Calculated properties

We ran r²SCAN+rVV10 on Cl6 Cs2 K1 Pm1 (P2₁/c) (remark: 4f levels left out) and found that its calculated minimum direct band gap is 5.75 eV.
When Al2 Be1 N4 Sn2 (P2₁) is calculated with r²SCAN+rVV10, the calculated minimum direct band gap is 0.25 eV.
We ran r²SCAN on Gd1 Ge1 Sn1 (Cmcm) and found that its Gd 5d electron count per atom (filled states) is 2.2, its EF-referenced center of mass of the occupied Gd 5d partial DOS is -2.19 eV, its Gd 4f electron count per atom (filled states) is 7.0, its EF-referenced center of mass of the occupied Gd 4f partial DOS is -5.28 eV, its Sn 5s electron count per atom (filled states) is 1.4 and its EF-referenced center of mass of the occupied Sn 5s partial DOS is -7.11 eV.
We ran r²SCAN on O8 Rb3 Se2 Tl1 (P3̄m1) and found that its convex hull distance ΔE_hull is 19 meV atom⁻¹, its crystal binding energy relative to isolated atoms is 3.66 eV atom⁻¹, its density is 4.57 g/cc and its formation energy with SOC is -1.354 eV atom⁻¹.
When Ga2 O7 Si2 (P1̄) is calculated with HSE06, of the electrons alone, at long wavelengths, the linear birefringence is 0.039 and the optical index n is 1.708.
We ran r²SCAN+rVV10 on RbH(100)/KGa₃(112) and found that its work of separation W_sep is 0.43 J m⁻², its minimum atom–atom distance between film and substrate is 1.62 Å and its interfacial dipole is -1.94 eV.
When paracostibite (cobalt antimony sulfide) is calculated with r²SCAN+rVV10, the modulus of rigidity (G) is 93 GPa and the modulus of elasticity in tension is 225 GPa.
When beta-tungsten monoboride (+1% uniaxial strain along [001]) is calculated with PET-MAD-S 1.6 (machine-learned potential), the frequency of the lowest Γ-point optical mode (negative values denote imaginary frequencies) is 143.6 cm⁻¹.
When a-Ag₀.₂₅Te₀.₆₆Se₀.₀₉ is calculated with r²SCAN+rVV10 (remark: a learned potential made the glass; this method failed its lab check; its conductivities tend to be low), the thermal conductivity at 300 K from Allen-Feldman theory is 0.186 W m⁻¹ K⁻¹ and the coefficient of thermal diffusivity at 300 K is 0.135 mm²/s.
When antifluorite potassium selenide (Fm3̄m) is calculated with r²SCAN + spin-orbit coupling, the valence-band spin splitting Δv is 0.00 meV, the linear spin-splitting coefficient for holes is 0.00 eV Å, the spin-splitting energy ΔE (CB) is 0.00 meV and the conduction-band spin-splitting coefficient α is 0.00 eV Å.
When Sc4Ni3Au (R-3m) is calculated with r²SCAN, the resistivity × MFP, worst axis is 9.41 ×10⁻¹⁶ Ω m².
We ran r²SCAN+U on Ca1 Co1 O4 Sn1 (Imma) and found that its bulk modulus K is 136 GPa.
When Na1 O4 V2 (Pmmn) is calculated with r²SCAN+U, the density is 3.76 g/cc and the E_hull (compound itself excluded from the hull) is 35 meV atom⁻¹.
We ran r²SCAN+rVV10 on La3AgGeTe7 (P63) and found that its average Bader volume per Ag atom is 22.1 Å3, its average Bader volume per La atom is 23.3 Å3, its average Bader volume per Ge atom is 18.8 Å3 and its average Bader volume per Te atom is 38.5 Å3.
We ran r²SCAN+U on cesium titanium trichloride (CsTiCl₃) (Pm3̄m) and found that its largest local moment is 1.59 μB, its saturation magnetisation μ_0M_s is 0.00 T and its energy of the lowest non-ferromagnetic order relative to the ferromagnetic state is -11 meV per magnetic atom.
When Cu1 La8 Zn2 (C2/m) is calculated with r²SCAN, the bare Drude plasma energy is 2.32 eV, the lowest principal unscreened plasma frequency is 1.96 eV, the energy of the lowest plasmon mode is 10.57 eV, the plasmonic FOM (−Re ε/Im ε) at 633 nm is 0.56, the fraction of incident sunlight absorbed by an opaque specimen is 31 % and the luminous transmittance of a 10 nm thick film is 20 %.
We ran r²SCAN on Na1 O1 Rb1 (P4/nmm) and found that its average volume per atom is 17.8 Å3/atom.
When Mg substituting for Sc in Ga3 N4 Sc1 (Cm) is calculated with HSE06 (remark: further charges may be stable), the (3+/0) defect level above the top of the valence band is 0.26 eV, the (3+/0) defect level below the bottom of the conduction band is 3.13 eV, the (0/-) defect level above the top of the valence band is 0.58 eV and the (0/-) defect level below the bottom of the conduction band is 2.81 eV.
We ran rMS-RPBEl on the neutral O self-interstitial in double perovskite Ca₂AlNbO₆ (40-atom cell, from the pure elements) (remark: doubtful: it includes the strain energy of another functional's geometry) and found that its E_f is 2.18 eV.
When Ag1 Au1 Cl6 Fr2 (100) (I4/mmm) (10.9 Å film) is calculated with HSE06, the calculated energy gap is 2.28 eV.
We ran r²SCAN+rVV10 with HSE06 band edges on a missing Ag atom in Ag1 In1 Te4 Zn2 (I4̄2m) (in the growth that favours it most) and found that its defect formation energy ΔHD,q (q = 0, EF = EV) is 0.75 eV and its defect formation energy ΔHD,q (q = -1, EF = EV) is 0.80 eV.
We ran r²SCAN on Cs2 F6 Nb1 (C2/m) and found that its dNN(Nb–F) is 1.95 Å and its dNN(Cs–F) is 3.12 Å.
When Cl8 Co3 Na2 (R3̄m) is calculated with r²SCAN+U, the total magnetic moment per atom is 0.00 μB per atom.
We ran r²SCAN on Cr4 P3 (C2/m) and found that its largest magnetic moment from the spin density integrated over an atomic sphere is 2.65 μB.